Calculated properties

PBEsol+D3(BJ) predicts that Ca2SnO4 (Pbam) (+3% biaxial strain in the (010) plane) (remark: doubtful) has a hole mass (harmonic mean over directions) of 1.984 m_e.
PBEsol predicts that monoclinic BeZnTeSe (Cc) has a hole mass (harmonic mean over directions) of 0.276 m_e, a shear modulus (Hill average) of 35.02 GPa, a Young's modulus (Hill average) of 88.57 GPa, a highest zone-centre vibration of the computed cell of 499.4 cm⁻¹, an energy of mixing from BeZnTe2 and BeZnSe2 in the I-42d structure of 17.14 meV/atom and a Poisson's ratio (Hill average) of 0.264.
AM05 predicts that rhombohedral CaIn2BaCl6 (R3) (constrained to the CaIn2PbCl6 lattice) has a hole mass (harmonic mean over directions) of 3.140 m_e.
r2SCAN gives rhombohedral CsScO2 (R-3m) a hole mass (harmonic mean over directions) of 1.113 m_e, a shear modulus (Hill average) of 57.57 GPa, a Young's modulus (Hill average) of 145.4 GPa, an elastic constant C11 of 224.8 GPa, an elastic constant C12 of 69.86 GPa and an elastic constant C13 of 32.46 GPa.
HISS+SOC predicts that an atomically thin sheet of trigonal ZrSn2S6 (P-31m) (layer count 1) (remark: doubtful) has a hole mass (harmonic mean over directions) of 0.621 m_e.
HSE06 gives GeH2F2 (C2/m) (remark: doubtful) a hole mass (harmonic mean over directions) of 2.162 m_e.
BEEF-vdW gives an atomically thin sheet of monoclinic W2S3Te (C2/m) (3L) a hole mass (harmonic mean over directions) of 0.744 m_e.
rev-vdW-DF2 gives monoclinic SeOI2 (P21/c) (P = 1 GPa) a hole mass (harmonic mean over directions) of 1.210 m_e.
r2SCAN predicts that orthopyroxene MgGeO3 (-2.25% biaxial strain parallel to (001)) (remark: doubtful) has a hole mass (harmonic mean over directions) of 6.523 m_e.
AM05 gives rhombohedral Sc2InAlN4 (R3m) a hole mass (harmonic mean over directions) of 0.548 m_e.
r2SCAN predicts that rhombohedral Ga3InAlN5 (R3m) (remark: doubtful) has a hole mass (harmonic mean over directions) of 0.712 m_e.
TM predicts that rhombohedral SnZnHf2O6 (R3) has a hole mass (harmonic mean over directions) of 1.150 m_e.
rVV10 predicts that C4Cl3CoO4Si (R3) (at 1.5 GPa) (remark: doubtful) has a hole mass (harmonic mean over directions) of 7.979 m_e.
mTASK gives Na2SrSe2 (P-3m1) (+2% biaxial strain in the (11-20) plane, other dimensions held) (remark: doubtful) a hole mass (harmonic mean over directions) of 1.072 m_e.
SCAN+rVV10 predicts that tetragonal Pb4MgSeTe4 (I4/mmm) has a hole mass (harmonic mean over directions) of 0.125 m_e.
HSE06 predicts that Be2Zn3CdSe3STe2 (P1) has a hole mass (harmonic mean over directions) of 0.493 m_e, a shear modulus (Hill average) of 30.35 GPa, a Young's modulus (Hill average) of 77.87 GPa, a highest zone-centre vibration of the computed cell of 497.0 cm⁻¹, an energy of mixing from Be2Zn3CdSe4Te2 and Be2Zn3CdS4Te2 in the P1 structure of 2.775 meV/atom and a Poisson's ratio (Hill average) of 0.283.
rSCAN predicts that triclinic C14H16N2Se6 (P-1) (P = 4 GPa) (remark: doubtful) has a hole mass (harmonic mean over directions) of 2.039 m_e.
BLYP predicts that trigonal K3Ta2SbO9 (P-3m1) (remark: doubtful) has a hole mass (harmonic mean over directions) of 1.392 m_e.
rVV10 predicts that monoclinic Pd2TeSeO6 (Cm) (uniaxially strained by +2% along [010]) (remark: doubtful) has a hole mass (harmonic mean over directions) of 2.538 m_e.
r2SCAN+D3(BJ) predicts that tetragonal CBr4 (I-42m) (P = 1 GPa) has a hole mass (harmonic mean over directions) of 1.269 m_e.
HSE06+D3(BJ) gives monoclinic C2N2O6S2 (C2/c) (P = 4.5 GPa) (remark: doubtful) a hole mass (harmonic mean over directions) of 5.544 m_e.
LMBJ gives Zn4SSe3 (Amm2) a hole mass (harmonic mean over directions) of 0.431 m_e.
r2SCAN predicts that KRhSe2 (R-3m) (-2% uniaxial strain along [0001]) has a hole mass (harmonic mean over directions) of 1.209 m_e, an energy relative to the unstrained cell of 1.829 meV/atom and a uniaxial stress, positive in tension of -1.185 GPa.
PBEsol predicts that hexagonal SnZn2F6 (P-62m) (remark: doubtful) has a hole mass (harmonic mean over directions) of 2.272 m_e.
LDA predicts that orthorhombic KMg3CdP3 (Pmm2) (remark: doubtful) has a hole mass (harmonic mean over directions) of 0.566 m_e.
r2SCAN predicts that pyrochlore-type In2Si2O7 (-1% biaxial strain parallel to (001)) (remark: doubtful) has a hole mass (harmonic mean over directions) of 1.591 m_e.
PBEsol gives BaTiF6 (Cmme) (remark: doubtful) a hole mass (harmonic mean over directions) of 2.906 m_e.
GLLB-SC predicts that orthorhombic KAg3ZrSe2S2 (Cmm2) (+1% biaxial strain parallel to (001)) has a hole mass (harmonic mean over directions) of 0.887 m_e.
PBEsol+D3(BJ)+SOC gives monoclinic RbAlS2 (C2/c) a hole mass (harmonic mean over directions) of 1.655 m_e.
r2SCAN+D4 predicts that CsRbAl2S4 (C2) has a hole mass (harmonic mean over directions) of 1.793 m_e, a highest zone-centre vibration of the computed cell of 530.5 cm⁻¹ and an energy of mixing from RbAlS2 and CsAlS2 in the C2/c structure of 4.013 meV/atom.
SCAN gives rhombohedral K2TaNbO6 (R3m) (periodic 1/1 multilayer) (remark: doubtful) a hole mass (harmonic mean over directions) of 1.496 m_e.
r2SCAN+D3(BJ) gives N2O (Pnma) (remark: doubtful) a hole mass (harmonic mean over directions) of 7.226 m_e.